Computed values

## Ni3AgN (nickel silver nitride) (Pm-3m, cubic), biaxial ε∥ = -1.5%, (001) plane
PBEsol+DMFT results
Sommerfeld constant: 24.985 mJ/(mol K²)

## Ag3AlTe4 (silver aluminum telluride) (I-42m, tetragonal)
r2SCAN+rVV10 results
hull distance: 88 meV per atom
atomisation energy per atom: 3.05 eV per atom
DOS at the Fermi level: 0.71 per eV per atom
γ_band: 13.28 mJ/(mol K²)
density: 5.89 g/cc
formation enthalpy with spin-orbit coupling: -0.146 eV per atom

## ScCoIrAl (F-43m)
DFT-r2SCAN results
hull distance: 51 meV per atom
atomisation energy per atom: 5.65 eV per atom
DOS at the Fermi level: 0.10 per eV per atom
γ_band: 0.96 mJ/(mol K²)
density: 9.39 g/cc
formation enthalpy with spin-orbit coupling: -0.768 eV per atom

## calcium scandate (CaSc2O4) (Cmcm, orthorhombic)
DFT-r2SCAN results
CV at 50 K: 10.5 J/(mol K)
CV at 100 K: 44.8 J/(mol K)
CV at 200 K: 106.4 J/(mol K)
CV at 298 K: 136.5 J/(mol K)
CV at 600 K: 163.1 J/(mol K)
CV at 1000 K: 170.1 J/(mol K)

## Ba2NiO4 (barium nickel oxide) (Fmmm, orthorhombic)
PBEsol+DMFT results
Sommerfeld constant: 5.271 mJ/(mol K²)

## Li2CuW2O8 (P-1)
DFT-r2SCAN results
entropy of lattice vibrations at 50 K: 16 J/(mol K)
entropy of lattice vibrations at 100 K: 56 J/(mol K)
entropy of lattice vibrations at 200 K: 151 J/(mol K)
entropy of lattice vibrations at 298 K: 237 J/(mol K)
entropy of lattice vibrations at 600 K: 425 J/(mol K)
entropy of lattice vibrations at 1000 K: 581 J/(mol K)

## intermetallic W3Cr (Pm-3n, cubic)
DFT-PBEsol results
lowest q = 0 optical phonon frequency ν_opt (minus sign if imaginary): 105.9 cm⁻¹
average linear thermal expansion coefficient at 300 K: 4.718 ppm/K
Grüneisen constant γ at 300 K: 1.656
Cp(300 K): 95.36 J/(mol K)
298.15 K entropy: 125.72 J/(mol K)

## TiAlN (I-4m2), (100) surface, 4.2 Å film
PBEsol+DMFT results
Sommerfeld constant: 14.508 mJ/(mol K²)

## intermetallic La2IrPd3In2 (P3m1, trigonal)
DFT-r2SCAN results
hull distance: 49 meV per atom
atomisation energy per atom: 4.78 eV per atom
DOS at the Fermi level: 0.45 per eV per atom
γ_band: 8.48 mJ/(mol K²)
density: 9.64 g/cc
formation enthalpy with spin-orbit coupling: -0.767 eV per atom

## CaAgSn2 (P4/mmm)
DFT-r2SCAN results
hull distance: 114 meV per atom
atomisation energy per atom: 3.18 eV per atom
DOS at the Fermi level: 0.40 per eV per atom
γ_band: 3.76 mJ/(mol K²)
density: 6.64 g/cc
formation enthalpy with spin-orbit coupling: -0.308 eV per atom

## a-HfO2-TiO2-SiO2-Y2O3 (molar ratio 61.1:22.1:11.6:5.3)
r2SCAN+rVV10 results
remark: a learned potential made the glass
vibrational entropy (300 K): 2.27 k_B per atom
energy of zero-point motion: 72.9 meV per atom

## LiMgPtO4 (lithium magnesium platinum oxide) (Imma, orthorhombic)
DFT-r2SCAN results
hull distance: 65 meV per atom
atomisation energy per atom: 4.49 eV per atom
DOS at the Fermi level: 0.46 per eV per atom
γ_band: 7.70 mJ/(mol K²)
density: 6.28 g/cc
formation enthalpy with spin-orbit coupling: -1.607 eV per atom